Computed values

## rock-salt TiN in Fm-3m, dilute Co solute
r²SCAN results
remark: it replaces Ti
solution energy E_sol at solute saturation: 0.94 eV
volume difference relative to the pure host: -0.6 Å³ per solute atom
magnetic moment m of the solute: 2.0 μ_B

## In2Sc4O9 in P-3c1, trigonal
HSE results
net magnetic moment μ: 0.00 μB per atom